Crystal; Symmetry; Case; Theory; Remark; Result
monoclinic Y2O3; C2/m; Ca on Y's site, site 4i at 0.19 0 0.14; r²SCAN with HSE06 band edges; -; "zero-phonon line for electron capture in charge state 0 4.77 eV; relaxation energy for electron capture in charge state 0 0.92 eV; mean phonon energy ħω for electron capture at q = 0 55 meV; HR factor S, lower limit (e⁻ capture, charge state 0) 16.9; classical electron capture barrier for charge state 0 4.01 eV; peak emission energy E_em for electron capture at charge 0 (if radiative) 3.85 eV"
Ge4Se3S; P-1; Hf incorporated on the Ge sublattice (Hf_{Ge}), site 2i at 0.24 0.62 0.62; HSE06; further charges may be stable; "zero-phonon line for hole capture in charge state +1 0.81 eV; Franck–Condon relaxation energy on hole trapping by the +1 charge state 0.16 eV; average phonon energy for hole capture in charge state +1 29 meV; classical hole capture barrier (q = +1) 0.64 eV; peak photon energy emitted if hole capture by the +1 charge state is radiative 0.65 eV; emission FWHM at 300 K for hole capture in charge state +1 0.23 eV"
chalcopyrite CdSiAs2; -; P incorporated on the Si sublattice (P_{Si}); r²SCAN with HSE06 band edges; further charges may be stable; "zero-phonon line for hole capture in charge state -1 1.12 eV; classical hole capture barrier (q = -1) 0.01 eV"
alpha-Si3N4; -; vacancy on the N sublattice (V_{N}), site 2a at 0 0 0.29; r²SCAN with HSE06 band edges; -; "zero-phonon line for hole capture in charge state -1 3.26 eV; Franck–Condon relaxation energy on hole trapping by the -1 charge state 0.92 eV; average phonon energy for hole capture in charge state -1 78 meV; lower bound on the electron–phonon coupling strength (Huang–Rhys S) for hole capture at defect charge -1 11.7; classical hole capture barrier (q = -1) 1.50 eV; peak photon energy emitted if hole capture by the -1 charge state is radiative 2.35 eV"
2H-MoS2; P63/mmc; Zr on Mo's site; HSE06; -; "zero-phonon line for hole capture in charge state -2 0.79 eV; Franck–Condon relaxation energy on hole trapping by the -2 charge state 0.02 eV; peak photon energy emitted if hole capture by the -2 charge state is radiative 0.77 eV; emission FWHM at 300 K for hole capture in charge state -2 0.07 eV"
Ti3GeO8; C222; Sm incorporated on the Ti sublattice (Sm_{Ti}), site 4k at 0.25 0.25 0.75; r²SCAN with HSE06 band edges; -; "zero-phonon line for electron capture in charge state 0 2.80 eV; relaxation energy for electron capture in charge state 0 1.39 eV; mean phonon energy ħω for electron capture at q = 0 54 meV; HR factor S, lower limit (e⁻ capture, charge state 0) 25.7; classical electron capture barrier for charge state 0 0.36 eV; peak emission energy E_em for electron capture at charge 0 (if radiative) 1.41 eV"
Li2MgBr4; Cmmm; native Br interstitial (Br_{i}); r²SCAN with HSE06 band edges; -; "zero-phonon line for hole capture in charge state -1 3.05 eV; Franck–Condon relaxation energy on hole trapping by the -1 charge state 1.62 eV; average phonon energy for hole capture in charge state -1 16 meV; lower bound on the electron–phonon coupling strength (Huang–Rhys S) for hole capture at defect charge -1 102.2; classical hole capture barrier (q = -1) 0.32 eV; peak photon energy emitted if hole capture by the -1 charge state is radiative 1.43 eV"
monoclinic CaGe2O5; -; vacancy on the Ca sublattice (V_{Ca}); r²SCAN with HSE06 band edges; -; "zero-phonon line for electron capture in charge state -1 3.03 eV; relaxation energy for electron capture in charge state -1 1.29 eV; mean phonon energy ħω for electron capture at q = -1 60 meV; HR factor S, lower limit (e⁻ capture, charge state -1) 21.3; classical electron capture barrier for charge state -1 0.59 eV; peak emission energy E_em for electron capture at charge -1 (if radiative) 1.74 eV"
Ca2SiS4; Pnma; P on Si's site; r²SCAN with HSE06 band edges; -; "zero-phonon line for hole capture in charge state -1 2.29 eV; Franck–Condon relaxation energy on hole trapping by the -1 charge state 1.38 eV; peak photon energy emitted if hole capture by the -1 charge state is radiative 0.91 eV; emission FWHM at 300 K for hole capture in charge state -1 0.64 eV"
BiSb3O9; P21/m; Ni incorporated on the Sb sublattice (Ni_{Sb}), site 4f at 0.47 0.01 0.7; r²SCAN with HSE06 band edges; -; "zero-phonon line for electron capture in charge state 0 2.34 eV; relaxation energy for electron capture in charge state 0 0.80 eV; mean phonon energy ħω for electron capture at q = 0 52 meV; HR factor S, lower limit (e⁻ capture, charge state 0) 15.4; classical electron capture barrier for charge state 0 0.74 eV; peak emission energy E_em for electron capture at charge 0 (if radiative) 1.54 eV"
Sr6YAl(BO3)6; R-3; Si incorporated on the B sublattice (Si_{B}); r²SCAN with HSE06 band edges; -; "zero-phonon line for hole capture in charge state -1 4.35 eV; Franck–Condon relaxation energy on hole trapping by the -1 charge state 1.63 eV; average phonon energy for hole capture in charge state -1 78 meV; lower bound on the electron–phonon coupling strength (Huang–Rhys S) for hole capture at defect charge -1 21.0; classical hole capture barrier (q = -1) 1.13 eV; peak photon energy emitted if hole capture by the -1 charge state is radiative 2.72 eV"
InAlSb2; R3m; native Sb interstitial (Sb_{i}); r²SCAN+rVV10 with HSE06 band edges; -; "zero-phonon line for electron capture in charge state 0 0.60 eV; relaxation energy for electron capture in charge state 0 0.12 eV; mean phonon energy ħω for electron capture at q = 0 23 meV; HR factor S, lower limit (e⁻ capture, charge state 0) 5.1; classical electron capture barrier for charge state 0 0.48 eV; peak emission energy E_em for electron capture at charge 0 (if radiative) 0.48 eV"
Cu2CdSiTe2S2; Fmm2; Si vacancy; r²SCAN with HSE06 band edges; further charges may be stable; "zero-phonon line for electron capture in charge state +1 0.80 eV; relaxation energy for electron capture in charge state +1 0.49 eV; mean phonon energy ħω for electron capture at q = +1 13 meV; classical electron capture barrier for charge state +1 0.05 eV"
6H-ZnS; -; vacancy on the Zn sublattice (V_{Zn}), site 2b at 1/3 2/3 0.83; r²SCAN with HSE06 band edges; further charges may be stable; "zero-phonon line for electron capture in charge state -1 2.18 eV; relaxation energy for electron capture in charge state -1 0.39 eV; mean phonon energy ħω for electron capture at q = -1 27 meV; HR factor S, lower limit (e⁻ capture, charge state -1) 14.2; classical electron capture barrier for charge state -1 2.05 eV; peak emission energy E_em for electron capture at charge -1 (if radiative) 1.79 eV"
Sr2AlNbO6; Fm-3m; Sr vacancy; r²SCAN with HSE06 band edges; further charges may be stable; "zero-phonon line for electron capture in charge state -1 4.02 eV; relaxation energy for electron capture in charge state -1 1.23 eV; mean phonon energy ħω for electron capture at q = -1 61 meV; HR factor S, lower limit (e⁻ capture, charge state -1) 20.0; classical electron capture barrier for charge state -1 1.59 eV; peak emission energy E_em for electron capture at charge -1 (if radiative) 2.80 eV"
FePS; P21/c; O incorporated on the S sublattice (O_{S}); r²SCAN with HSE06 band edges; further charges may be stable; "zero-phonon line for hole capture in charge state +1 0.60 eV; Franck–Condon relaxation energy on hole trapping by the +1 charge state 0.34 eV; average phonon energy for hole capture in charge state +1 32 meV; lower bound on the electron–phonon coupling strength (Huang–Rhys S) for hole capture at defect charge +1 10.7; classical hole capture barrier (q = +1) 0.05 eV"